DFT results

Q: What does r²SCAN + spin-orbit coupling give for electron carriers in 2H-molybdenum diselenide (remark: The undoped crystal's own electrons and holes change the coefficient by 10 μV/K or more up to 10¹⁸ per cm³ at 900 K, and the second set's often at heavier doping and lower temperature too. Those values hang on the gap, and on giving electrons and holes the same relaxation time. r2SCAN usually makes a gap too narrow. HSE06 gives these bands a gap of 1.37 eV)?
A: The maximum power factor per unit relaxation time (PF/τ) at 300 K is 25 ×10¹⁰ W/(m K² s), the maximum power factor per unit relaxation time (PF/τ) at 600 K is 66 ×10¹⁰ W/(m K² s) and the maximum power factor per unit relaxation time (PF/τ) at 900 K is 94 ×10¹⁰ W/(m K² s).